First-principles data

With r2SCAN meta-GGA, we obtain for LaCuZnAs$_{2}$ [No. 156] a unit cell volume (Z = 1) of 105.8 Å³.
With r2SCAN meta-GGA, we obtain for Ca3Pd2Sn3 [C2/m] a unit cell volume of 399.7 Å³ and a number of atoms in the cell of 16.
With DFT (PBEsol), we obtain for ZrAgGe [No. 139] a unit cell volume of 214.8 Å³ and a number of formula units Z of 4.
Calculations on NaCuS [P-6m2] with PET-OMat-S (machine-learned potential) yield a conventional cell volume (3 atoms) of 55.33 Å³.
Calculations on RhCuAl4 [P4/mcc] with DFT (PBEsol) yield a cell volume V (12 atoms) of 182.1 Å³ and a volume per atom of 15.18 Å³.
Calculations on Sr$_{2}$WTiO$_{6}$ [No. 12] with DFT (PBEsol) yield a unit-cell volume (Z = 2) of 242.7 Å³.
Calculations on Ba2HfO4 [I4/mmm] with DFT (PBE) yield a unit cell volume (Z = 2) of 239.5 Å³ and a volume per atom of 17.11 Å³.
With HSE06 hybrid DFT, we obtain for beta-zirconium molybdate a conventional cell volume of 576.4 Å³ and a number of atoms in the cell of 44.
Calculations on In$_{3}$P$_{2}$Sb [No. 156] with DFT (PBEsol) yield a unit cell volume (Z = 1) of 169.8 Å³ and a volume per atom of 28.30 Å³.
With r2SCAN meta-GGA, we obtain for TaNb$_{2}$B$_{2}$ [No. 127] a volume of the unit cell of 126.7 Å³, a number of atoms in the cell of 10 and a volume per atom of 12.67 Å³.
Calculations on HfAu$_{2}$In [No. 225] with SCAN yield a volume of the conventional unit cell of 299.1 Å³ and a number of atoms in the cell of 16.
Calculations on PbTiS$_{3}$ [No. 221] with DFT-LDA yield a cell volume V (Z = 1) of 101.3 Å³ and a volume per atom of 20.26 Å³.